Calculated properties

r²SCAN+rVV10 run on BaSe (Pm-3m, #221) finished: unit cell volume = 61.74 Å³, number of formula units Z = 1
r²SCAN+rVV10 run on PbSnS2 (Pmc21, #26) finished: unit cell volume (Z = 2) = 201.7 Å³
PET-OMat-S (machine-learned potential) run on GdPt5 (P6/mmm, #191) finished: unit cell volume = 110.8 Å³, number of atoms in the cell = 6, volume per atom = 18.47 Å³
r²SCAN+rVV10 run on PdBr4Cl2 (Immm, #71) finished: unit cell volume (Z = 2) = 399.0 Å³
PBE run on MnZnS2 (P4/mmm, #123) finished: unit cell volume = 67.18 Å³, number of formula units Z = 1, volume per atom = 16.80 Å³
SevenNet-l3i5 (machine-learned potential) run on Ru7Co (Pmmm, #47) finished: unit cell volume = 109.3 Å³, number of formula units Z = 1
r²SCAN run on Li2Zn3P2H2 (P21, #4) finished: unit cell volume = 1074 Å³, number of formula units Z = 8, volume per atom = 14.91 Å³
r²SCAN+rVV10 run on YSe2F (P21/m) finished: unit cell volume = 181.4 Å³, number of formula units Z = 2, volume per atom = 22.67 Å³
SevenNet-0 (machine-learned potential) run on MgPbF6 (R-3, #148) finished: unit cell volume (hexagonal axes) = 372.9 Å³, number of atoms in the cell = 24
PBE run on Sr4PdPb (Pmn21, #31) finished: unit cell volume (12 atoms) = 447.3 Å³, volume per atom = 37.28 Å³
r²SCAN run on Sc2InO (R-3m, #166) finished: unit cell volume (hexagonal axes) = 202.2 Å³, number of formula units Z = 3
optB88-vdW run on InS (C2/m, #12) finished: unit cell volume (Z = 12) = 642.9 Å³
r²SCAN+D3(BJ) run on GaS (R-3m) finished: unit cell volume (hexagonal axes, Z = 6) = 259.0 Å³
rev-vdW-DF2 run on FeOCl (Pmmn) finished: unit cell volume = 96.60 Å³, number of atoms in the cell = 6
r²SCAN+rVV10 run on C5H12GaN (P21/c, #14) finished: unit cell volume = 650.6 Å³, number of formula units Z = 4
PET-OMat-S (machine-learned potential) run on fluorite-type LuH2 (Fm-3m, #225) finished: unit cell volume = 126.1 Å³, number of atoms in the cell = 12